Within r²SCAN, Cs2MnBr6(110) (space group Fm-3m, no. 225) (film 11.2 angstroms in thickness) is found to have a largest on-site spin moment of 3.277 Bohr magnetons. Within r2SCAN+rVV10, NbReMo2Se8 (space group Pmm2, no. 25) (+1.5% biaxial strain parallel to (010)) is found to have a longest Nb bond length in the first coordination shell of 2.581 angstrom and a strain along the (010) plane normal of -0.343 %. Within r2SCAN+rVV10, NaSr2AlAs3 (space group C2/m) is found to have a shortest Al–As bond length of 2.45 angstrom, a d_NN(As–As) of 2.48 angstrom, a shortest Na–As bond length of 2.76 angstrom and a shortest Sr–As bond length of 3.09 angstrom. Er3Si5(11-21) film on Si(001) substrate, Pt on the Er site at the interface (at a coverage of 1.69 × 10¹⁴ atoms cm⁻²) was studied in HSE06 (remark: another sort of site lies lower; an idealized interface; the same calculation in r2SCAN failed its lab check), where its electron Schottky barrier height equals 0.85 eV and its p-type SBH equals 0.30 eV. Within r²SCAN, AlGe2P (space group Pmm2, no. 25) is found to have a density of 3.89 g/cm^3, a decomposition energy (negative if stable) of 32 meV per atom and a cohesive energy of 4.02 eV atom⁻¹. Within LDA, Hg2ZnSe2Te (space group I-4m2) is found to have a lowest optical-branch frequency at the BZ center (negative for an imaginary mode) of 20.21 cm^-1. Gd3NbO7 (space group Pnma, no. 62) was studied in r²SCAN, where its largest on-site spin moment (sphere-integrated) equals 6.87 Bohr magnetons, its average spin splitting in the highest 1 eV of occupied states equals 0.011 eV, its avg. spin splitting (CBM to CBM + 1 eV) equals 0.008 eV and its E(best non-AM order) − E(best AM order) equals -0.2 meV per magnetic atom. Cu2SiS3 (space group Cmc21, no. 36) (ε_[100] = +2%, uniaxial) was studied in r²SCAN (remark: without LO-TO splitting), where its highest phonon wavenumber at q = 0 (without LO–TO splitting) equals 545 cm^-1. Within r²SCAN, amorphous Si0.69La0.31O1.845 (remark: a learned potential made the glass) is found to have a ΔE_form of -3.168 eV atom⁻¹. Within HSE06+D3(BJ), H4Hg2P2BrCl (space group Pmm2, no. 25) (remark: doubtful: it includes the strain energy of another functional's geometry) is found to have an E_f of -0.3 eV atom⁻¹. Within r2SCAN + spin-orbit coupling, CuMg2InSe4 (space group Cm, no. 8) (remark: The undoped crystal's own electrons and holes change the coefficient by 10 μV/K or more up to 10¹⁸ per cm³ at 300 K, up to 10¹⁹ at 600 K and up to 10²⁰ at 900 K, and the second set's often at heavier doping and lower temperature too. Those values, of which some even have their sign reversed, hang on the gap, and on giving electrons and holes the same relaxation time. r2SCAN usually makes a gap too narrow. HSE06 gives these bands a gap of 1.02 eV) is found to have an undoped electrical conductivity over relaxation time along the third principal axis at 300 K of 0.0084 ×10¹⁸ per Ω m s, an undoped electrical conductivity over relaxation time along the third principal axis at 600 K of 0.24 ×10¹⁸ per Ω m s and an undoped electrical conductivity over relaxation time along the third principal axis at 900 K of 0.83 ×10¹⁸ per Ω m s. dolomite-type SrMg(CO3)2 was studied in r²SCAN, where its in-plane (ab) hole effective mass equals 4.7 m₀ and its hole eff. mass (c direction) equals 46 m₀. Within r²SCAN, Ti2PdC (space group R-3m, no. 166) is found to have an interband contribution to ε_2 at 3 eV of 15 and an interband contribution to ε_2 at 5 eV of 13. BaNi2(AsO4)2 (space group R-3, no. 148) was studied in r2SCAN+U, where its electron effective mass in the ab plane equals 0.41 m₀ and its electron effective mass m_e* along the c direction equals 0.51 m₀. Ni3Ir7 (space group C2/m, no. 12) was studied in r²SCAN, where its elastic modulus c46 equals 2.7 GPa. Within HSE06, the Hf_{La}–H_{i} pair in hexagonal La2O3 (space group P-3m1, no. 164) (remark: a level of Hf_La–H_i(-1) may be missing) is found to have a (0/1-) CTL above the VBM of 5.05 eV and a (0/1-) CTL below the CBM of 0.26 eV. Within r²SCAN, GaRhF6 (space group R-3, no. 148) (at a temperature of 600 K) is found to have a cubic anharmonic force as a percentage of the harmonic force at classical thermal displacements of 24, a percent 4-phonon contribution to τ⁻¹ of heat-carrying phonons of 13 and a 100 × κ_C/(κ_P + κ_C) of 7. Rh2PdSb (space group P4/mmm, no. 123) was studied in r²SCAN, where its mean Rh Bader volume equals 15.4 Å³, its mean Pd Bader volume equals 15.0 Å³ and its mean Sb Bader volume equals 15.9 Å³. Within r²SCAN, the (110) surface of BeAl2SiAs4 (space group I-4) (remark: may be polar) is found to have a surface energy of 1.0 J m-2. Nb2VIn (space group P4/mmm) was studied in r²SCAN, where its mean Nb Bader volume equals 18.1 Å³, its mean V Bader volume equals 12.8 Å³ and its mean In Bader volume equals 21.8 Å³. Within HSE06, the (110) surface of Ni3Sn2Sb (space group Cmcm) (11.8 Å film) is found to have an electron work function of 4.6 eV. La2SeS (space group P4/mmm) was studied in r2SCAN+rVV10, where its number of electrons in occupied 5d states per La atom equals 2.1, its number of electrons in occupied 4f states per La atom equals 0.2, its barycentre of the filled part of the La 4f band referenced to the Fermi energy equals -2.30 eV, its number of electrons in occupied 4p states per Se atom equals 4.4, its barycentre of the filled part of the Se 4p band referenced to the Fermi energy equals -4.54 eV and its number of electrons in occupied 3p states per S atom equals 4.5. Within r²SCAN, PtRhSnO6 (space group P42nm) is found to have a largest on-site spin moment (sphere-integrated) of 0.40 Bohr magnetons and an E(best non-AM order) − E(best AM order) of -6.1 meV per magnetic atom. SmAuBi2 (space group P4/nmm, no. 129) was studied in r2SCAN+rVV10, where its reflectance at 450 nm equals 63 %, its reflectance at 550 nm equals 65 %, its reflectance at 633 nm equals 64 % and its reflectance at 650 nm equals 64 %.